According to PBEsol+DMFT, TiCu (Pmma) has a Sommerfeld coefficient γ of 8.214 mJ/(mol K²). Experiment gives Cu0.5Ti0.5 (alloy, amorphous) a Sommerfeld coefficient of 4.24 mJ/(mol K²) (melt-spun ribbon, pulse calorimetry).